## CrRh₂Te₄ (C2/m)
PBEsol results
unit cell volume (Z = 2): 303.6 Å³

## thenardite (Na2SO4) (Fddd)
BLYP results
cell volume (56 atoms): 755.4 Å³
volume per atom: 13.49 Å³

## NbRhIr₂ (P4/mmm)
PET-OMAD-S (machine-learned potential) results
volume of the unit cell: 58.01 Å³
number of atoms in the cell: 4

## CaHfMoO₆ (P312)
PBEsol results
cell volume: 118.5 Å³
number of formula units Z: 1

## MgHf₂Sn (P4/mmm)
LDA results
cell volume (Z = 1): 79.84 Å³

## HfZr2Mg3 (I4/mmm)
r²SCAN results
unit cell volume (Z = 4): 515.9 Å³
volume per atom: 21.49 Å³

## SrPbO₂ (Pmmn)
PBEsol results
unit cell volume: 167.4 Å³
number of formula units Z: 2

## SbAlPAs (I4₁md)
r²SCAN results
volume of the unit cell: 325.4 Å³
number of formula units Z: 4

## fcc Ir
MACE-MPA-0 (machine-learned potential) results
conventional cell volume (4 atoms): 57.37 Å³

## Sc4ZnAuAg6 (I4mm)
HSE06 results
unit cell volume: 444.8 Å³
number of formula units Z: 2

## Ba₂TiO₄ (Fmm2)
r²SCAN results
unit cell volume: 430.6 Å³
number of formula units Z: 4
volume per atom: 15.38 Å³

## Ni₄ZnO₅ (Immm)
rigid-ion Morse (force field) results
remark: not the ground state
volume of the unit cell: 183.3 Å³
number of formula units Z: 2

## MnFe₃Te₄ (P4̄2m)
PET-OMat-S (machine-learned potential) results
volume of the conventional unit cell (Z = 1): 185.9 Å³

## Ba₃Mg₇Al₂ (R3̄m)
r²SCAN results
cell volume (hexagonal axes): 1081 Å³
number of formula units Z: 3

## Ge2Zn2SeTe3 (P3m1)
r2SCAN+rVV10 results
conventional cell volume: 251.5 Å³
number of formula units Z: 1
volume per atom: 31.44 Å³

## Rb3WO3F3 (R3)
r²SCAN results
unit cell volume (hexagonal axes): 571.1 Å³
number of atoms in the cell: 30
volume per atom: 19.04 Å³